Calculated properties

Pt2SnPdSe8 (P-1) / optPBE-vdW / volume of the unit cell: 279.1 Å³ / number of formula units Z: 1
Pd3Ga (Pm-3m, #221) / AM05 / volume of the unit cell (4 atoms): 57.57 Å³
Al4Se3S (P3m1, #156) / PET-OMat-S+D3(BJ) (machine-learned potential) / volume of the unit cell: 379.5 Å³ / number of formula units Z: 2 / volume per atom: 23.72 Å³
PbTiI6 (R3, #146) / vdW-DF2 / volume of the unit cell (hexagonal axes): 996.4 Å³ / number of formula units Z: 3
LiFeAs2O7 (C2, #5) / PBE+U / volume of the unit cell (Z = 2): 267.5 Å³ / volume per atom: 12.16 Å³
Tl3CdSbO5 (P-1, #2) / r2SCAN+rVV10 / volume of the unit cell: 372.8 Å³ / number of formula units Z: 2 / volume per atom: 18.64 Å³
CaRu2P2 (Fmmm, #69) / DFT-r2SCAN / volume of the unit cell (20 atoms): 322.9 Å³
nickel(II) tellurite (P63, #173) / r2SCAN+U / volume of the unit cell (Z = 2): 142.5 Å³ / volume per atom: 14.25 Å³
La2Zn3InAl4 (Amm2, #38) / DFT-PBEsol / volume of the unit cell: 405.2 Å³ / number of atoms in the cell: 20
SrAuGe3 (I4mm) / DFT-r2SCAN / volume of the unit cell (10 atoms): 217.0 Å³ / volume per atom: 21.70 Å³
BaLa2S4 (I-42d, #122) / DFT-HSE06 / volume of the unit cell (Z = 4): 711.5 Å³
Mn2CoZn (F-43m, #216) / DFT-PBEsol (remark: doubtful) / volume of the unit cell: 183.5 Å³ / number of atoms in the cell: 16
zinc blende gallium monoarsenide (F-43m, #216) / SCAN / volume of the unit cell (Z = 4): 181.3 Å³
VTaNbC3 (C2, #5) / DFT-r2SCAN / volume of the unit cell (Z = 2): 126.3 Å³
C18H18N2S2 (Cc, #9) / r2SCAN+rVV10 / volume of the unit cell (Z = 4): 1574 Å³ / volume per atom: 9.840 Å³
Cs2IrF5 (P4/mmm) / r2SCAN+rVV10 / volume of the unit cell: 170.2 Å³ / number of atoms in the cell: 8
BaLi2GeS4 (P-421m, #113) / DFT-r2SCAN / volume of the unit cell (16 atoms): 386.7 Å³
HfSi5N8 (Pm) / GFN1-xTB (tight binding) / volume of the unit cell (Z = 1): 168.4 Å³ / volume per atom: 12.03 Å³
Sn2Ge3Se6 (C2, #5) / r2SCAN+SOC / volume of the unit cell: 560.1 Å³ / number of formula units Z: 2
diamond cubic elemental tin / DFT (LDA) / volume of the unit cell (8 atoms): 263.7 Å³
ferrous phosphite (C2/m, #12) / r2SCAN+U / volume of the unit cell (Z = 4): 279.1 Å³
Be4ZnSe5 (I-4m2) / DFT-HSE06 / volume of the unit cell (20 atoms): 363.0 Å³
ordered Si0.5Sn0.5 (F-43m, #216) / MS2 / volume of the unit cell (8 atoms): 216.0 Å³ / volume per atom: 27.00 Å³
CdNiTeO6 (P-31c) / r2SCAN+U / volume of the unit cell (18 atoms): 209.7 Å³ / volume per atom: 11.65 Å³